First-principles data

crystal	symmetry	theory	volume of the unit cell [Å³]	number of formula units Z
ZrHfS4	P-3m1, no. 164	r2SCAN+D3(BJ)	134.6	1
CaBaRb2F6	P2_1, no. 4	DFT-LDA	372.2	2